{"formula": "C12H36Cl12O6S6Tc3", "sg": "P-1", "xc": "vdW-DF-cx", "magnetization M [Bohr magnetons per atom]": 0.12}